{"compound": "Sc4InB2S", "space_group": "P-6m2, no. 187", "method": "PET-MAD-S 1.6 (machine-learned potential)", "C44 [GPa]": 32.55, "Poisson's ratio (Voigt–Reuss–Hill average)": 0.320, "v_L (polycrystal) [km/s]": 5.313, "polycrystalline shear wave velocity [km/s]": 2.736, "Debye temperature derived from elastic moduli [K]": 345.0}
{"compound": "RuPt2Ni2Al5", "space_group": "P4mm, no. 99", "method": "PET-OMat-S (machine-learned potential)", "C44 [GPa]": 94.61, "Poisson's ratio (Voigt–Reuss–Hill average)": 0.337, "v_L (polycrystal) [km/s]": 5.304, "polycrystalline shear wave velocity [km/s]": 2.631, "Debye temperature derived from elastic moduli [K]": 369.9}
{"compound": "Ca2MgNAs", "space_group": "P4/mmm", "method": "optPBE-vdW", "C44 [GPa]": 60.69, "Poisson's ratio (Voigt–Reuss–Hill average)": 0.176, "v_L (polycrystal) [km/s]": 6.614, "polycrystalline shear wave velocity [km/s]": 4.149, "Debye temperature derived from elastic moduli [K]": 504.9}
{"compound": "Y5Te", "space_group": "P4/mmm, no. 123", "method": "PBEsol", "C44 [GPa]": 35.63, "directionally averaged bare plasma frequency [eV]": 2.614, "in-plane Drude plasma frequency [eV]": 2.528, "intraband plasma frequency ω_p (E ∥ c) [eV]": 2.779, "product of resistivity and electron mean free path, averaged over directions [10⁻¹⁶ Ω m²]": 17.02, "ρλ figure of merit for basal-plane transport [10⁻¹⁶ Ω m²]": 16.99}
{"compound": "BaGa4Zn3", "space_group": "P4/mmm, no. 123", "method": "PET-OMat-S (machine-learned potential)", "C44 [GPa]": 21.55, "Poisson's ratio (Voigt–Reuss–Hill average)": 0.294, "v_L (polycrystal) [km/s]": 3.533, "polycrystalline shear wave velocity [km/s]": 1.907, "Debye temperature derived from elastic moduli [K]": 228.4}
{"compound": "TiMoSiC3", "space_group": "P3m1, no. 156", "method": "PET-OMat-S (machine-learned potential)", "C44 [GPa]": 39.75, "Poisson's ratio (Voigt–Reuss–Hill average)": 0.353, "v_L (polycrystal) [km/s]": 7.510, "polycrystalline shear wave velocity [km/s]": 3.574, "Debye temperature derived from elastic moduli [K]": 520.4}
{"compound": "MgPt2Sn", "space_group": "I4/mmm", "method": "MACE-MPA-0 (machine-learned potential)", "remark": "doubtful: it relaxed to a cell whose proportions differ from the given one's by over 8%", "C44 [GPa]": 44.05, "Poisson's ratio (Voigt–Reuss–Hill average)": 0.396, "v_L (polycrystal) [km/s]": 3.515, "polycrystalline shear wave velocity [km/s]": 1.459, "Debye temperature derived from elastic moduli [K]": 189.9}
{"compound": "VNi", "space_group": "P4/mmm, no. 123", "method": "MACE-MPA-0 (machine-learned potential)", "C44 [GPa]": 121.7, "Poisson's ratio (Voigt–Reuss–Hill average)": 0.304, "v_L (polycrystal) [km/s]": 6.282, "polycrystalline shear wave velocity [km/s]": 3.331, "Debye temperature derived from elastic moduli [K]": 483.5}
{"compound": "ordered LiMg0.5Zn0.5", "space_group": "Fm-3m, no. 225", "method": "HSE12s", "C44 [GPa]": 33.30, "Poisson's ratio (Voigt–Reuss–Hill average)": 0.258}
{"compound": "ScTi2B6", "space_group": "P6/mmm, no. 191", "method": "PET-OMat-S (machine-learned potential)", "C44 [GPa]": 234.9, "Poisson's ratio (Voigt–Reuss–Hill average)": 0.108, "v_L (polycrystal) [km/s]": 11.20, "polycrystalline shear wave velocity [km/s]": 7.425, "Debye temperature derived from elastic moduli [K]": 1162}
{"compound": "MgZn8", "space_group": "I4/mmm, no. 139", "method": "PET-OMAD-S (machine-learned potential)", "C44 [GPa]": 3.58, "Poisson's ratio (Voigt–Reuss–Hill average)": 0.467}
{"compound": "ordered In0.8Ga0.2P0.4Sb0.6", "space_group": "R3m, no. 160", "method": "SevenNet-l3i5+D3(BJ) (machine-learned potential)", "C44 [GPa]": 13.96, "Poisson's ratio (Voigt–Reuss–Hill average)": 0.334, "empirically predicted hardness H_V [GPa]": 2.648, "v_L (polycrystal) [km/s]": 3.635, "polycrystalline shear wave velocity [km/s]": 1.813, "Debye temperature derived from elastic moduli [K]": 195.4}